## CaHfIr₂ in P4/mmm
DFT (r2SCAN) results
E_hull: 0.0 meV atom⁻¹
E_coh per atom: 6.45 eV/atom
density of states at the Fermi level: 0.29 per eV per atom
bare Sommerfeld coefficient: 2.76 mJ/(mol K²)
mass per unit volume: 13.5 g cm⁻³
formation energy per atom including spin-orbit coupling: -0.759 eV/atom

## ordered Ta₀.₅Nb₀.₅Ir in P4/mmm
DFT (r2SCAN) results
E_hull: 15 meV atom⁻¹
E_coh per atom: 7.78 eV/atom
density of states at the Fermi level: 0.73 per eV per atom
bare Sommerfeld coefficient: 3.44 mJ/(mol K²)
mass per unit volume: 17.25 g cm⁻³
formation energy per atom including spin-orbit coupling: -0.619 eV/atom

## GdPd₅As in P4/mmm
DFT (r2SCAN) results
E_hull: 0.0 meV atom⁻¹
E_coh per atom: 4.60 eV/atom
density of states at the Fermi level: 0.36 per eV per atom
bare Sommerfeld coefficient: 5.88 mJ/(mol K²)
mass per unit volume: 10.61 g cm⁻³

## Y₆Cu₂S in P2₁/c
DFT (r2SCAN) results
E_hull: 31 meV atom⁻¹
E_coh per atom: 4.53 eV/atom
density of states at the Fermi level: 0.82 per eV per atom
bare Sommerfeld coefficient: 17.46 mJ/(mol K²)
mass per unit volume: 4.89 g cm⁻³

## Sr3Mg2Ag7 in R-3m
DFT (r2SCAN) results
E_hull: 48 meV atom⁻¹
E_coh per atom: 2.62 eV/atom
density of states at the Fermi level: 0.50 per eV per atom
bare Sommerfeld coefficient: 14.0 mJ/(mol K²)
mass per unit volume: 6.31 g cm⁻³

## Zr2WMn3 in R-3m
DFT (r2SCAN) results
E_hull: 84 meV atom⁻¹
E_coh per atom: 4.92 eV/atom
density of states at the Fermi level: 0.61 per eV per atom
bare Sommerfeld coefficient: 8.58 mJ/(mol K²)
mass per unit volume: 9.16 g cm⁻³
formation energy per atom including spin-orbit coupling: -0.076 eV/atom

## Cr₂Rh₅Ir in Pbam
DFT (r2SCAN) results
E_hull: 1 meV atom⁻¹
E_coh per atom: 5.33 eV/atom
density of states at the Fermi level: 0.94 per eV per atom
bare Sommerfeld coefficient: 17.76 mJ/(mol K²)
mass per unit volume: 12.35 g cm⁻³
formation energy per atom including spin-orbit coupling: -0.171 eV/atom

## HfNi₆Al₆ in Immm
DFT (r2SCAN) results
E_hull: 86 meV atom⁻¹
E_coh per atom: 4.88 eV/atom
density of states at the Fermi level: 0.49 per eV per atom
bare Sommerfeld coefficient: 14.9 mJ/(mol K²)
mass per unit volume: 6.87 g cm⁻³
formation energy per atom including spin-orbit coupling: -0.589 eV/atom

## Hf₃TaNi₂ in Fmm2
DFT (r2SCAN) results
E_hull: 48 meV atom⁻¹
E_coh per atom: 6.35 eV/atom
density of states at the Fermi level: 0.74 per eV per atom
bare Sommerfeld coefficient: 10.50 mJ/(mol K²)
mass per unit volume: 13.57 g cm⁻³
formation energy per atom including spin-orbit coupling: -0.295 eV/atom

## Ni₁₃Ga₂ in P-1
DFT (r2SCAN) results
E_hull: 41 meV atom⁻¹
E_coh per atom: 4.52 eV/atom
density of states at the Fermi level: 1.02 per eV per atom
bare Sommerfeld coefficient: 36.0 mJ/(mol K²)
mass per unit volume: 9.22 g cm⁻³

## La₄AuGa in P2₁/m
DFT (r2SCAN) results
E_hull: 85 meV atom⁻¹
E_coh per atom: 4.14 eV/atom
density of states at the Fermi level: 0.96 per eV per atom
bare Sommerfeld coefficient: 13.50 mJ/(mol K²)
mass per unit volume: 7.49 g cm⁻³
formation energy per atom including spin-orbit coupling: -0.488 eV/atom

## Ba₂NiRuO₆ in R-3m
r2SCAN+U results
E_hull: 31 meV atom⁻¹
density of states at the Fermi level: 0.64 per eV per atom
bare Sommerfeld coefficient: 15.0 mJ/(mol K²)
mass per unit volume: 6.56 g cm⁻³